Calculated properties

At the DFT (r2SCAN) level, Sr3Pd4Zn2 (space group C2/m, monoclinic) shows a mean Sr Bader volume of 20.4 Å^3, a mean Pd Bader volume of 26.5 Å^3 and a mean Zn Bader volume of 19.9 Å^3.

At the r²SCAN+U level, Na3PuO4(OH)2 (space group Fdd2) shows a mean Na Bader volume of 8.8 Å^3, a mean Pu Bader volume of 13.4 Å^3, a mean O Bader volume of 17.6 Å^3 and a mean H Bader volume of 2.4 Å^3.

According to DFT (r2SCAN), La16Co5Ir3 (space group Cm, monoclinic) has a mean La Bader volume of 33.0 Å^3, a mean Co Bader volume of 27.2 Å^3 and a mean Ir Bader volume of 34.5 Å^3.

At the r²SCAN+rVV10 level, Rb3KAu2Bi2 (space group Pm, monoclinic) shows a mean Rb Bader volume of 31.2 Å^3, a mean K Bader volume of 25.0 Å^3, a mean Au Bader volume of 37.6 Å^3 and a mean Bi Bader volume of 51.9 Å^3.

At the DFT (r2SCAN) level, Ba5Pt2Au (space group Cmcm) shows a mean Ba Bader volume of 42.7 Å^3, a mean Pt Bader volume of 48.3 Å^3 and a mean Au Bader volume of 53.0 Å^3.

At the r²SCAN+rVV10 level, washing soda (Na2CO3·10H2O) shows a mean Na Bader volume of 8.5 Å^3, a mean H Bader volume of 1.8 Å^3, a mean C Bader volume of 3.2 Å^3 and a mean O Bader volume of 18.6 Å^3.

According to DFT (r2SCAN), Zr2Nb2Pd (space group I4/mmm, tetragonal) has a mean Zr Bader volume of 16.0 Å^3, a mean Nb Bader volume of 20.0 Å^3 and a mean Pd Bader volume of 23.3 Å^3.

According to DFT (r2SCAN), SrCaSiO4 (space group P2_1/m, monoclinic) has a mean Sr Bader volume of 17.2 Å^3, a mean Ca Bader volume of 11.7 Å^3, a mean Si Bader volume of 2.7 Å^3 and a mean O Bader volume of 16.5 Å^3.

At the DFT (r2SCAN) level, Sr3Ni2 (space group Cmmm) shows a mean Sr Bader volume of 31.4 Å^3 and a mean Ni Bader volume of 30.2 Å^3.

According to r²SCAN+U+rVV10, Mo3SeCl7 (space group Cm, monoclinic) has a mean Mo Bader volume of 13.8 Å^3, a mean Se Bader volume of 27.7 Å^3 and a mean Cl Bader volume of 26.4 Å^3.

At the DFT (r2SCAN) level, SrPd8Cu4 (space group I4/mmm, tetragonal) shows a mean Sr Bader volume of 16.4 Å^3, a mean Pd Bader volume of 16.9 Å^3 and a mean Cu Bader volume of 11.8 Å^3.

According to r²SCAN+rVV10, Ag3RuCl8 (space group C222, orthorhombic) has a mean Ag Bader volume of 18.1 Å^3, a mean Ru Bader volume of 12.5 Å^3 and a mean Cl Bader volume of 27.1 Å^3.

At the DFT (r2SCAN) level, GdPaMn4Si4 (space group P4/mmm, tetragonal) shows a mean Gd Bader volume of 17.1 Å^3, a mean Pa Bader volume of 21.0 Å^3, a mean Mn Bader volume of 13.2 Å^3 and a mean Si Bader volume of 19.0 Å^3.

According to DFT (r2SCAN), Cu3CoS4 (space group I-42m) has a mean Cu Bader volume of 12.7 Å^3, a mean Co Bader volume of 11.7 Å^3 and a mean S Bader volume of 21.8 Å^3.

According to r²SCAN+rVV10, C3H10N2TeZn (space group Pbcm) has a mean N Bader volume of 13.3 Å^3, a mean H Bader volume of 5.9 Å^3, a mean Zn Bader volume of 15.5 Å^3, a mean C Bader volume of 8.1 Å^3 and a mean Te Bader volume of 48.6 Å^3.

At the r²SCAN+rVV10 level, C17H12FNO (space group P-1, triclinic) shows a mean C Bader volume of 10.3 Å^3, a mean H Bader volume of 6.2 Å^3, a mean O Bader volume of 16.2 Å^3, a mean N Bader volume of 14.3 Å^3 and a mean F Bader volume of 16.3 Å^3.